Calculated properties

Rb2N2F in C2/m | r²SCAN | unit cell volume: 214.9 Å³ | number of atoms in the cell: 10
Ag7Al in Fm-3m | vdW-DF3-opt1 | cell volume V: 535.5 Å³ | number of formula units Z: 4 | volume per atom: 16.74 Å³
ZnSnSeTe in P-6m2 | LDA (remark: doubtful: it relaxed to a cell whose proportions differ from the given one's by over 8%) | unit cell volume: 242.5 Å³ | number of atoms in the cell: 8 | volume per atom: 30.31 Å³
Hg7Se6Te in R3m | Stillinger-Weber (force field) | cell volume V (hexagonal axes, 42 atoms): 1213 Å³